Calculated properties

monoclinic C6H6IAs [P2_1/m] | PET-MAD-S 1.6+D3(BJ) (machine-learned potential) | unit cell volume: 392.2 Å³ | number of formula units Z: 2 | volume per atom: 14.01 Å³
tetragonal CdCl2 (cadmium chloride) [P4_2/mnm] | r2SCAN | unit cell volume: 152.8 Å³ | number of atoms in the cell: 6 | volume per atom: 25.47 Å³
YGaO3 [R3c] | LDA | unit cell volume (hexagonal axes, Z = 6): 328.8 Å³
orthorhombic GaAl5As5P [Pmm2] | GFN1-xTB (tight binding) | unit cell volume (12 atoms): 262.9 Å³
cubic nickel diselenide | PBEsol | unit cell volume: 197.8 Å³ | number of atoms in the cell: 12
rhombohedral CaC6 [R-3m] | r2SCAN | unit cell volume (hexagonal axes): 216.7 Å³ | number of formula units Z: 3 | volume per atom: 10.32 Å³
Ta3N2 [Cm] | r2SCAN | unit cell volume (Z = 32): 1965 Å³
P2O3 [R3m] | SevenNet-l3i5+D3(BJ) (machine-learned potential) | unit cell volume (hexagonal axes): 247.9 Å³ | number of formula units Z: 3 | volume per atom: 16.52 Å³
CsCuMnF6 [C2/c] | r2SCAN | unit cell volume: 559.8 Å³ | number of atoms in the cell: 36
TaVN2 [Imm2] | PBEsol | unit cell volume (Z = 2): 76.82 Å³
tetragonal La2YMg [P4mm] | r2SCAN | unit cell volume: 134.1 Å³ | number of atoms in the cell: 4
Ti8AlC4 [I4/m] | r2SCAN | unit cell volume: 349.2 Å³ | number of formula units Z: 2
V6InSb [Pm-3] | r2SCAN+SOC | unit cell volume (8 atoms): 119.5 Å³
TiMn3RuP4 [C2/m] | r2SCAN+rVV10 | unit cell volume: 496.4 Å³ | number of formula units Z: 4 | volume per atom: 13.79 Å³
α-silver antimony sulfide [C2/c] | r2SCAN+rVV10 | unit cell volume: 743.7 Å³ | number of formula units Z: 8
monoclinic Bi2ZnSnO6 [P2_1/c] | r2SCAN | unit cell volume (Z = 2): 257.0 Å³
hexagonal Zr5Si4 [P6_3/mcm] | r2SCAN | unit cell volume (18 atoms): 330.8 Å³ | volume per atom: 18.38 Å³
B2 TiFe | r2SCAN | unit cell volume: 25.36 Å³ | number of atoms in the cell: 2
monoclinic AlCl5 [Cm] | r2SCAN+rVV10 | unit cell volume: 326.4 Å³ | number of atoms in the cell: 12 | volume per atom: 27.20 Å³
rhombohedral AgCrS2 (silver chromium disulfide) [R3m] | r2SCAN+rVV10 | unit cell volume (hexagonal axes, 12 atoms): 216.6 Å³
monoclinic Cr2TaWO8 [P2] | PBEsol | unit cell volume: 125.8 Å³ | number of formula units Z: 1
B2 MoW | PBE | unit cell volume: 31.96 Å³ | number of formula units Z: 1
monoclinic Sn2P2S6 (tin thiohypodiphosphate) [Pc] | LDA | unit cell volume (Z = 2): 463.2 Å³
monoclinic SrGeAs2O8 [C2/m] | PBEsol | unit cell volume: 315.2 Å³ | number of formula units Z: 2